First-principles data

We ran MACE-MPA-0 (machine-learned potential) on the (110) surface plane of Co-Pt-Ni-Al compound Co2PtNiAl2 (space group P4mm, #99) (3.9 Å film) and found that its surface energy is 1.87 J/m². We ran r2SCAN on Y5P4S (space group I4/m) and found that its stiffness coefficient c11 is 201 GPa, its stiffness coefficient c12 is 44.5 GPa, its stiffness coefficient c13 is 30.6 GPa, its stiffness coefficient c33 is 220 GPa, its stiffness coefficient c44 is 52.1 GPa and its stiffness coefficient c66 is 66.2 GPa. We ran r2SCAN on Zr3SiO (space group Cmcm, #63) and found that its surface energy of the most stable facet and termination is 1.59 J/m² and its Φ (lowest-energy face, lowest-energy termination) is 3.08 eV. We ran r2SCAN on ScInIrO6 (scandium indium iridium oxide) (space group P-31c, #163) (at 600 K) and found that its κph is 4.6 W m⁻¹ K⁻¹, its lattice thermal conductivity κl in the absence of isotopic disorder is 4.6 W m⁻¹ K⁻¹, its phonon thermal conductivity κph in grains of size 100 nm is 3.3 W m⁻¹ K⁻¹, its lattice component of thermal diffusivity is 1.4 mm²/s, its isochoric heat capacity Cv is 3.23 MJ/(m³ K) and its heat-capacity-weighted anharmonic phonon linewidth as a percentage of frequency is 3.1. When CaMn2F6 (calcium manganese fluoride) (space group P42/mnm, #136) is calculated with r²SCAN+U, the E_hull is 32 meV atom⁻¹ and the ρ is 3.47 g/cm³. We ran r2SCAN on Sc6ZnIn (space group P4/mmm) and found that its imaginary part of the interband dielectric function at 0.5 eV is 46, its imaginary part of the interband dielectric function at 0.75 eV is 40, its imaginary part of the interband dielectric function at 1 eV is 36, its imaginary part of the interband dielectric function at 1.25 eV is 35, its imaginary part of the interband dielectric function at 1.5 eV is 27 and its imaginary part of the interband dielectric function at 2 eV is 13. When Ca2ZrIr4Ge3 (space group P-4m2) is calculated with r2SCAN, the absolute value of the nuclear quadrupole coupling constant of zirconium is 7.54 MHz and the highest Zr NQR frequency is 2.26 MHz. We ran r²SCAN+U on TlCu3Co4O12 (thallium copper cobalt oxide) (space group Im-3, #204) and found that its volume per atom is 9.0 Å^3/atom. We ran PBEsol+SOC on Pd2CuGa (space group P4/mmm) (+1.6% biaxial strain in the (001) plane, other dimensions held) and found that its near-Fermi-level density of states (DOS, window half-width ≈ 0.2 eV) is 0.198 states/eV per atom and its average vF is 6.000 10⁵ m/s. We ran r2SCAN on the Pt-Zn-In compound PtZnIn4 (space group P4/mmm, #123) and found that its shear elastic modulus is 30.1 GPa, its Young's modulus (Y) is 79.4 GPa, its Poisson's ratio is 0.32, its ρ is 8.92 g/cm³, its incompressibility K is 71.9 GPa and its universal anisotropic index is 0.11. We ran r2SCAN on the Mn-Ni compound MnNi5 (space group P4/mmm, #123) and found that its ρλ along the worst axis is 35.0 ×10⁻¹⁶ Ω m² and its degree of spin polarization of the current is 5 %. We ran r²SCAN with spin–orbit coupling on C10H10ClFN2OS (space group P-1, #2) and found that its r2SCAN+SOC band gap is 2.91 eV. We ran r²SCAN+rVV10 on In0.1Si0.13As0.06S0.71 glass (remark: a learned potential made the glass; this method failed its lab check; its conductivities tend to be low) and found that its kAF (T = 100 K) is 0.147 W m⁻¹ K⁻¹, its kAF (T = 150 K) is 0.162 W m⁻¹ K⁻¹, its kAF (T = 200 K) is 0.170 W m⁻¹ K⁻¹, its kAF (T = 250 K) is 0.174 W m⁻¹ K⁻¹, its kAF (T = 400 K) is 0.180 W m⁻¹ K⁻¹ and its kAF (T = 500 K) is 0.181 W m⁻¹ K⁻¹. When Sr3MgNb2O9 (strontium magnesium niobium oxide) (space group P-3m1, #164) is calculated with r²SCAN shifted to the HSE06 gap, the refractive index in the long-wavelength limit is 2.04, the electronic part of the relative permittivity (εel) is 4.18, the refractive index at 589 nm is 2.09, the long-wavelength refractive-index anisotropy is 0.024, the refractive-index anisotropy at 589 nm is 0.027 and the Vd is 29. We ran HSE06+D3 on BiSb7Te12 (space group C2/m, #12) and found that its magnetic moment is 0.00 μB per atom. We ran r²SCAN+U on NiSc2B4O10 (space group P21/c, #14) and found that its minimum boron–oxygen bond distance d_min is 1.41 Å, its minimum nickel–oxygen bond distance d_min is 1.97 Å and its minimum scandium–oxygen bond distance d_min is 2.06 Å. When NiPdO3 (nickel palladium oxide) (space group R-3, #148) is calculated with r²SCAN+U, the computed band gap is 1.71 eV. When ScIn5B2N8 (space group P3m1, #156) is calculated with PBEsol (remark: doubtful: the gap is so narrow that the bands may be inverted), the direction-averaged hole mass mh (harmonic mean) is 0.209 m0. When the Ta-Nb-Ru compound Ta2Nb3Ru (space group Cmmm, #65) is calculated with r2SCAN, the spectral width of the hyperbolic regime is 0.00 eV and the mean imaginary dielectric constant ε₂ due to interband transitions at wavelengths of 800 to 2500 nm is 46. When InSc (space group P4/mmm) is calculated with LDA, the volume per atom is 20.6 Å^3/atom. When the selenium vacancy in SbAsSe3 (space group Pnma, #62) (site 4c at 0.5 0.25 0.12, in the growth that favours it most) is calculated with r²SCAN+rVV10 with HSE06 band edges, the ΔHf (EF = E_VBM + Eg/2) is 0.79 eV. When the (0001) surface of B82-Zr2Al (space group P63/mmc) (ending in half a plane of Zr over ZrAl) is calculated with r2SCAN, the outward relaxation of surface Zr atoms relative to the slab center is -0.23 Å. When Sc8C3NSe3 (space group R-3m) is calculated with r2SCAN, the EFG Vzz (Se) is -5.83 ×10²¹ V/m² and the (Vxx − Vyy)/Vzz at the Se site is 0.50. We ran r²SCAN+rVV10 on the (001) surface plane of In2BiP (indium bismuth phosphide) (space group I-42d, #122) and found that its surface energy is 0.69 J/m². We ran SevenNet-0 (machine-learned potential) on Sr6CSCl6 (space group P4/mmm, #123) and found that its ΔEf is -1.94 eV/atom. We ran r²SCAN+rVV10 on Rb3Ce2YS6 (space group C2/m) and found that its average electron effective mass is 1.10 m0. When EuHfRh2 (space group P4/mmm) is calculated with r2SCAN, the imaginary part of the interband dielectric function at 0.5 eV is 79, the imaginary part of the interband dielectric function at 0.75 eV is 65, the imaginary part of the interband dielectric function at 1 eV is 41, the imaginary part of the interband dielectric function at 1.25 eV is 25, the imaginary part of the interband dielectric function at 1.5 eV is 20 and the imaginary part of the interband dielectric function at 2 eV is 13. When SrCa7Mn8O21 (strontium calcium manganese oxide) (space group P1, #1) is calculated with HSE06, the computed band gap in one spin channel is 3.85 eV. When electrons in Rb2ThF6 (rubidium thorium fluoride) (space group P-62m, #189) is calculated with HSE06 with spin–orbit coupling, the highest power factor normalised by the relaxation time at 300 K is 3.4 ×10¹⁰ W/(m K² s), the highest power factor normalised by the relaxation time at 600 K is 7.8 ×10¹⁰ W/(m K² s) and the highest power factor normalised by the relaxation time at 900 K is 10 ×10¹⁰ W/(m K² s). We ran r2SCAN on the Sc-Ni-Cu compound Sc4Ni3Cu2 (space group C2/m, #12) and found that its lightness (L*) is 76, its a* (CIELAB colour) is 0.00, its b* is 3 and its CIE 1976 a,b chroma is 3. We ran r²SCAN+U on Cu2MnSbO4 (space group P-3m1, #164) and found that its reflectivity at 450 nm is 22 %, its reflectivity at 550 nm is 23 %, its reflectivity at 633 nm is 21 % and its reflectivity at 650 nm is 22 %. When TaMoRuRh5 (space group Pmm2) is calculated with PBEsol, the volume per atom is 14.1 Å^3/atom.